Computed values

orthorhombic RuSbP in Pmn2_1, #31, hole carriers | r²SCAN + spin-orbit coupling (remark: The undoped crystal's own electrons and holes change the coefficient by 10 μV/K or more up to 10¹⁸ per cm³ at 300 K, up to 10²⁰ at 600 K and up to 10²⁰ at 900 K, and the second set's often at heavier doping and lower temperature too. Those values hang on the gap, and on giving electrons and holes the same relaxation time. r2SCAN usually makes a gap too narrow. HSE06 gives these bands a gap of 0.61 eV) | thermopower at 900 K for a doping level of 1e+18 cm⁻³ 1 μV K⁻¹ | thermopower at 900 K for a doping level of 1e+19 cm⁻³ 26 μV K⁻¹ | thermopower at 900 K for a doping level of 1e+20 cm⁻³ 193 μV K⁻¹ | thermopower at 900 K for a doping level of 1e+21 cm⁻³ 173 μV K⁻¹